[MACE-MPA-0 (machine-learned potential)] lithium sodium oxide (LiNaO) (P4/nmm): unit cell volume = 62.78 Å³, number of atoms in the cell = 6
[LAK] lead hafnium titanium oxide (Pb2HfTiO6) (P4mm): volume of the unit cell = 138.5 Å³, number of atoms in the cell = 10
[DFT (LDA)] Cu3Zn intermetallic (P-6m2): volume of the unit cell = 45.33 Å³, number of formula units Z = 1
[DFT (r2SCAN)] EuIr2GeAs (P4/nmm): volume of the conventional unit cell (10 atoms) = 184.8 Å³
[Stillinger-Weber (force field)] Zn3SeTe2 (P3m1): unit cell volume = 158.9 Å³, number of formula units Z = 1
[r2SCANh] CrB-type YSi (Cmcm): unit cell volume = 173.1 Å³, number of atoms in the cell = 8
[DFT-PBEsol] calcium molybdenum oxide (Ca3Mo2O7) (I4/mmm): unit cell volume (Z = 2) = 298.2 Å³, volume per atom = 12.42 Å³
[DFT (LDA)] rhombohedral Sb2Te3 (R-3m): cell volume (hexagonal axes) = 459.9 Å³, number of formula units Z = 3
[vdW-DF-cx] LuOF (P4/nmm): unit cell volume (6 atoms) = 78.06 Å³
[DFT-PBE] Ba2YTaO6 (Fm-3m): cell volume = 617.7 Å³, number of formula units Z = 4, volume per atom = 15.44 Å³
[vdW-DF-cx] lead tantalum sulfide (Pb2TaS2) (R-3m): volume of the conventional unit cell (hexagonal axes) = 689.7 Å³, number of formula units Z = 6, volume per atom = 22.99 Å³
[Hartree-Fock] strontium magnesium bismuth antimonide (SrMg2BiSb) (Cmcm): unit-cell volume (Z = 4) = 664.4 Å³, volume per atom = 33.22 Å³
[r2SCAN+rVV10] CaCdGa intermetallic (C2/m): conventional cell volume = 276.2 Å³, number of formula units Z = 4, volume per atom = 23.02 Å³
[DFT-PBE] TbCd2 intermetallic (P6/mmm): cell volume (3 atoms) = 74.37 Å³
[DFT (r2SCAN)] RaCaSn intermetallic (Pnma): conventional cell volume = 480.4 Å³, number of atoms in the cell = 12
[HSE06+D3] SrSb2O4 (R-3m): cell volume V (hexagonal axes) = 387.3 Å³, number of formula units Z = 3